Simulation summary

Crystal & Symmetry & Theory & Result \\
\hline
Ag2HgGeTeS3 & Cm & r2SCAN+rVV10 & hole mass (along b) 0.35 m_e; hole mass (at 3° from the normal to the ab plane) 1.4 m_e; hole mass (at 3° from a) 3.5 m_e \\
TiV4Cr & P4/mmm & r2SCAN & mean interband ε2 from 800 to 2500 nm 41 \\